DFT results

r2SCAN gives rhombohedral VNaO2 [R-3m] (remark: the magnetic order is undecided) a magnetic moment of 0.0 μB per atom.
r2SCANh predicts that trigonal Ga7In6Ag14TlO28 [P-3] has a magnetic moment of 0.0 μB per atom.
r2SCAN gives Ca8NiN2 [C2/m] a magnetic moment of 0.0 μB per atom.
r2SCAN+rVV10 gives triclinic MgCuTeSe3O10 [P1] a magnetic moment of 0.0 μB per atom.
HSE06 predicts that trigonal Bi2SmLi3 [P-3m1] has a magnetic moment of 0.9 μB per atom.
r2SCAN gives K2BeSiS4 [C2] a magnetic moment of 0.0 μB per atom.
optPBE-vdW predicts that monoclinic NiCo2Ru [Cm] (at 16 GPa) has a magnetic moment of 0.5 μB per atom.
PBEsol gives cubic Ga2Ce6ON [Fm-3m] a magnetic moment of 0.3 μB per atom.
r2SCAN gives orthorhombic AgO2F [C222_1] a magnetic moment of 0.0 μB per atom.
r2SCAN gives tetragonal GdNaF4 [I4_1/amd] a magnetic moment of 1.2 μB per atom.
r2SCAN+rVV10 predicts that hexagonal BiFeLa3 [P6_3/mmc] has a magnetic moment of 0.0 μB per atom.
rev-vdW-DF2 predicts that monoclinic CeNaP2Se6 [P2_1/c] has a magnetic moment of 0.1 μB per atom.
r2SCAN predicts that A15 V3As [Pm-3n] has a magnetic moment of 0.0 μB per atom.
r2SCAN predicts that monoclinic RuInZn2O6 [C2/c] has a magnetic moment of 0.0 μB per atom.
r2SCAN predicts that CuCd2AuS4 [Cmmm] has a magnetic moment of 0.0 μB per atom.
r2SCAN predicts that TlCrF6 [R-3] has a magnetic moment of 0.4 μB per atom.